hexagonal Mn4GeSiC2 [P-6m2] was studied in r²SCAN, where its density of states at the Fermi level equals 0.078 per eV per atom.
monoclinic Rb4Hg2O [C2/m] was studied in r²SCAN, where its density of states at the Fermi level equals 0.27 per eV per atom.
Within r²SCAN, CuAu2Zn6 [C2/m] is found to have a density of states at the Fermi level of 0.22 per eV per atom.
Within r²SCAN+rVV10, monoclinic Ba6S2I3Br [C2/m] is found to have a density of states at the Fermi level of 0.48 per eV per atom.
Within r²SCAN, rhombohedral Sr2Au3 [R-3m] is found to have a density of states at the Fermi level of 0.49 per eV per atom.
orthorhombic Y2Co2Zn [Immm] was studied in r²SCAN, where its density of states at the Fermi level equals 0.56 per eV per atom.
Ta2NiS4 [P-3m1] was studied in r²SCAN+rVV10, where its density of states at the Fermi level equals 0.18 per eV per atom.
cubic VWCrMn [F-43m] was studied in r²SCAN, where its density of states at the Fermi level equals 0.36 per eV per atom.